[r²SCAN] Rh₃Mg₄ [I4/mmm, tetragonal]: density of states at the Fermi energy = 0.42 per eV per atom
[r²SCAN] Sn₄Au₃RhBa₂ [P-4m2, tetragonal]: density of states at the Fermi energy = 0.56 per eV per atom
[r²SCAN] SnIrBaGe [P4/nmm, tetragonal]: density of states at the Fermi energy = 0.37 per eV per atom
[r²SCAN] Zr3Ti2Al3 [P63/mcm]: density of states at the Fermi energy = 0.97 per eV per atom
[r2SCAN+rVV10] Sn₂Ba₂Sb₃ [C2/m, monoclinic]: density of states at the Fermi energy = 0.21 per eV per atom
[r²SCAN] Ga₇IrLa₂ [P-4m2, tetragonal]: density of states at the Fermi energy = 0.37 per eV per atom
[r²SCAN] Al₃Ga₂Ba₅Ge [P-6m2, hexagonal]: density of states at the Fermi energy = 0.24 per eV per atom
[r²SCAN] Os₃Ba₂KO₁₂ [R-3m, rhombohedral]: density of states at the Fermi energy = 0.10 per eV per atom
[r2SCAN+rVV10] La₄As₂PS [P2/m, monoclinic]: density of states at the Fermi energy = 0.25 per eV per atom
[r²SCAN] GaZn₂La₆ [Fmmm, orthorhombic]: density of states at the Fermi energy = 0.71 per eV per atom
[r²SCAN] YSc4Rh2 [P21/m]: density of states at the Fermi energy = 0.99 per eV per atom
[r²SCAN] Cr₃N₂ [I4/mmm, tetragonal]: density of states at the Fermi energy = 0.10 per eV per atom
[r²SCAN] CoMgY₂La [P4/mmm, tetragonal]: density of states at the Fermi energy = 1.30 per eV per atom
[r2SCAN+rVV10] InSb₄Te₇ [P-3m1, trigonal]: density of states at the Fermi energy = 0.26 per eV per atom
[r²SCAN] La2ZrPt3Ge4 [P-4m2]: density of states at the Fermi energy = 0.40 per eV per atom
[r2SCAN+rVV10] Sr2RhIr [Cm]: density of states at the Fermi energy = 0.78 per eV per atom
[r²SCAN] Pd3SbTe [Pmc21]: density of states at the Fermi energy = 0.57 per eV per atom
[r2SCAN+rVV10] PtLa₆As₂S₃ [C2/m, monoclinic]: density of states at the Fermi energy = 0.58 per eV per atom
[r²SCAN] Ir₂SrGe₂ [I4/mmm, tetragonal]: density of states at the Fermi energy = 0.23 per eV per atom
[r²SCAN] Au₅Pt₂Ba₁₂ [C2/m, monoclinic]: density of states at the Fermi energy = 0.76 per eV per atom
[r²SCAN] AuCuCa₂N [P2₁/m, monoclinic]: density of states at the Fermi energy = 0.48 per eV per atom
[r²SCAN] LaSiF [Cmcm, orthorhombic]: density of states at the Fermi energy = 0.19 per eV per atom
[r²SCAN] Pd₆YAs₄ [P-6m2, hexagonal]: density of states at the Fermi energy = 0.40 per eV per atom
[r²SCAN] ZnIr₃Y₂ [R-3m, rhombohedral]: density of states at the Fermi energy = 0.64 per eV per atom
[r²SCAN] Sc11Ni4Cu9 [Cmmm]: density of states at the Fermi energy = 0.67 per eV per atom
[r²SCAN] TaTiN₂ [P4/mmm, tetragonal]: density of states at the Fermi energy = 0.42 per eV per atom
[r²SCAN] Au₃Pd₆Cr [P2₁/m, monoclinic]: density of states at the Fermi energy = 0.88 per eV per atom
[r²SCAN] V₄C₂As [Pnma, orthorhombic]: density of states at the Fermi energy = 0.53 per eV per atom
[r²SCAN] Ag₃Sr₂Ba₂ [C2/m, monoclinic]: density of states at the Fermi energy = 0.71 per eV per atom
[r²SCAN] Co₃Si₄ [C2/m, monoclinic]: density of states at the Fermi energy = 0.59 per eV per atom
[r²SCAN] AlRu₃Y₃ [Cmcm, orthorhombic]: density of states at the Fermi energy = 0.65 per eV per atom
[r²SCAN] Ba4Bi3ZnO12 [Im-3m]: density of states at the Fermi energy = 0.068 per eV per atom